First-principles data

Task: estimate the MS1 result for L21 ScCo2Sn.
Answer: conventional cell volume 239.3 Å³, number of atoms in the cell 16 and volume per atom 14.96 Å³

Q: What does WC give for spinel Hf3N4?
A: The cell volume V (56 atoms) is 734.3 Å³.

Task: estimate the DFT-r2SCAN result for Ti4TaRu3Al2 [P4mm].
Answer: unit cell volume (Z = 1) 152.9 Å³

Task: estimate the DFT-r2SCAN result for TiV2NbSi4 [Pmm2].
Answer: volume of the unit cell (Z = 1) 113.3 Å³ and volume per atom 14.16 Å³

Task: estimate the DFT-PBEsol result for Mg4GaPb5 [P4/mmm].
Answer: cell volume V (Z = 1) 251.1 Å³ and volume per atom 25.11 Å³

Q: What does DFT-r2SCAN give for Heusler HfPd2Sn [Fm-3m]?
A: The unit-cell volume is 282.2 Å³ and the number of formula units Z is 4.

Q: What does SevenNet-0 (machine-learned potential) give for B2 CoTi [Pm-3m]?
A: The cell volume (Z = 1) is 26.43 Å³.

Q: What does DFT-PBEsol give for Ga3AlN4 [Cm]?
A: The cell volume is 178.3 Å³, the number of atoms in the cell is 16 and the volume per atom is 11.15 Å³.

Task: estimate the DFT-HSE06 result for LaV2 [P6/mmm] (remark: not the ground state; doubtful: it relaxed to a cell whose proportions differ from the given one's by over 8%).
Answer: conventional cell volume 64.20 Å³ and number of atoms in the cell 3

Task: estimate the r2SCAN+rVV10 result for InSbSe [Cm].
Answer: conventional cell volume (12 atoms) 402.2 Å³ and volume per atom 33.52 Å³

Task: estimate the DFT-HSE06 result for WRu8 [I4/mmm].
Answer: unit-cell volume 244.0 Å³ and number of atoms in the cell 18

Q: What does AM05 give for GaAlO3 [Pm-3m]?
A: The unit cell volume is 48.10 Å³, the number of atoms in the cell is 5 and the volume per atom is 9.620 Å³.

Task: estimate the DFT-r2SCAN result for Sc4Te5Se [C2/m].
Answer: volume of the conventional unit cell 587.8 Å³ and number of formula units Z 2

Task: estimate the DFT-HSE06 result for Au2In [Fd-3m].
Answer: unit cell volume (24 atoms) 488.3 Å³

Task: estimate the DFT-r2SCAN result for Ba3SrH6Br2 [Cm].
Answer: unit cell volume (24 atoms) 502.5 Å³

Task: estimate the PET-OMat-S (machine-learned potential) result for NaSmSe2 [R-3m].
Answer: cell volume V (hexagonal axes, 12 atoms) 326.0 Å³ and volume per atom 27.17 Å³

Q: What does DFT-r2SCAN give for Fe3Ni [R-3m]?
A: The cell volume (hexagonal axes, 12 atoms) is 138.2 Å³ and the volume per atom is 11.51 Å³.

Task: estimate the DFT-r2SCAN result for LaCuSi [P6_3/mmc].
Answer: conventional cell volume 128.9 Å³ and number of atoms in the cell 6

Task: estimate the DFT-r2SCAN result for Ca2Ge [Fm-3m].
Answer: volume of the conventional unit cell (12 atoms) 370.1 Å³ and volume per atom 30.84 Å³

Task: estimate the DFT-PBEsol result for Y4Sc2O9 [P2_1/c].
Answer: unit cell volume (60 atoms) 847.2 Å³

Q: What does r2SCAN+rVV10 give for ScAlN2 [Pna2_1]?
A: The unit-cell volume (16 atoms) is 192.8 Å³.

Q: What does DFT-r2SCAN give for ScMgIn [P3m1]?
A: The cell volume V (Z = 2) is 132.8 Å³.

Task: estimate the DFT (LDA) result for BAs [Fmm2].
Answer: cell volume V (Z = 4) 145.4 Å³

Task: estimate the r2SCAN+rVV10 result for orthorhombic SiS2.
Answer: cell volume V 292.0 Å³, number of atoms in the cell 12 and volume per atom 24.33 Å³

Task: estimate the non-SCC DFTB (tight binding) result for 2H-SiC.
Answer: unit cell volume (Z = 2) 42.23 Å³

Task: estimate the DFT-HSE06 result for Ba3InSe4Cl [I4/mcm].
Answer: cell volume V 1125 Å³ and number of formula units Z 4

Q: What does DFT-PBEsol give for CaCoF6 [R-3m] (remark: doubtful)?
A: The cell volume V (hexagonal axes) is 269.0 Å³ and the number of formula units Z is 3.

Q: What does DFT (LDA) give for In3AlGa2Sb6 [P31m]?
A: The volume of the conventional unit cell is 369.9 Å³ and the number of formula units Z is 1.

Q: What does optB88-vdW give for tetragonal BaFe2As2 [I4/mmm]?
A: The unit cell volume (Z = 2) is 204.2 Å³ and the volume per atom is 20.42 Å³.

Q: What does DFT-HSE06 give for Zn2InMg [P-1]?
A: The cell volume (Z = 1) is 78.18 Å³.

Task: estimate the DFT-r2SCAN result for Li3Ba2SrAsSb2 [Amm2].
Answer: unit cell volume (Z = 2) 539.3 Å³

Task: estimate the PET-OMat (a learned potential that was trained on PBE), at its own relaxed structure and not DFT's result for Cs2SO4 [Pnma].
Answer: unit cell volume (28 atoms) 597.5 Å³ and volume per atom 21.34 Å³